Computed values

Q: What does HSE06+D3 give for C5H6N2O4 (P-1)?
A: The longest distance from O to its first shell of neighbours is 1.261 Å.

Task: estimate the HSE06 result for orthopyroxene MgGeO₃ (-1.5% biaxial strain in the (001) plane).
Answer: longest distance from O to its first shell of neighbours 1.799 Å and strain normal to the (001) plane 1.303 %